Calculated properties

tetragonal La₂Rh₄GeSi₃ [P4̄m2, #115] / r²SCAN / volume of the conventional unit cell 177.8 Å³ / number of atoms in the cell 10 / volume per atom 17.78 Å³
w-boron nitride [P6₃mc, #186] / GGA-PBEsol / unit cell volume 23.54 Å³ / number of atoms in the cell 4
hexagonal yttrium selenide fluoride [P6₃mc, #186] / PET-MAD-S 1.6 (machine-learned potential) / volume of the unit cell 125.2 Å³ / number of atoms in the cell 6 / volume per atom 20.87 Å³
tetragonal CsLi₂CuO₂ [I4/mmm, #139] / AM05 / cell volume V (Z = 2) 173.4 Å³ / volume per atom 14.45 Å³